DFT results

Calculations on the (001) surface of Hf2Sb3Te (space group P4/nmm) with r2SCAN+rVV10 yield an electron work function of 4.42 eV. Calculations on a (110)-oriented surface of dinickel silicide (space group Fm3̄m) (5.6 Å thick film) with DFT-PBEsol yield an electron work function of 4.79 eV. In experiments on Ni2Si (Pnma), the work function is 4.94 eV. Calculations on a (101)-oriented surface of copper(II) oxide (space group P4₂/mmc) (7.7 Å thick film) with PBEsol+D3(BJ) yield an electron work function of 5.10 eV. In experiments on CuO (tenorite, C2/c), the work function is 5.3 eV. With DFT-r2SCAN, we obtain for a (101̄0)-oriented surface of molybdenum mononitride (space group P6₃/mmc) (9.8 Å thick film) an electron work function of 4.81 eV. Experiment gives MoN (phase not stated) a work function of 5.33 eV (capacitor top electrode material). Calculations on a (112)-oriented surface of CdIr₂Y₂ (space group Immm) with DFT-r2SCAN yield an electron work function of 3.60 eV. With DFT (LDA), we obtain for a (100)-oriented surface of orthorhombic platinum silicide (space group Pnma) (8.4 Å thick film) an electron work function of 5.18 eV. Experimentally, PtSi (Pnma) has a work function of 4.97 eV. Calculations on a (100)-oriented surface of B19 PtMo with r2SCAN+rVV10 yield an electron work function of 5.21 eV. Calculations on a (112̄0)-oriented surface of Zr₂Hf₂C₃N (space group R3̄m) (6.5 Å thick film) with r2SCAN+rVV10 yield an electron work function of 3.20 eV. With DFT-PBE, we obtain for a (110)-oriented surface of Th₃Ce (space group Pm3̄m) an electron work function of 3.11 eV. Calculations on a (001)-oriented surface of VTi₂C₃ (space group Immm) (13.5 Å thick film) with DFT-r2SCAN yield an electron work function of 3.48 eV. With DFT-r2SCAN, we obtain for a (110)-oriented surface of AgSc₃N (space group Pm3̄m) an electron work function of 2.83 eV. With DFT-PBE, we obtain for the (001) surface of rock-salt TiN (space group Fm-3m) (16.8 Å film) an electron work function of 2.86 eV. Experimentally, TiN (Fm-3m) has a work function of 3.75 eV.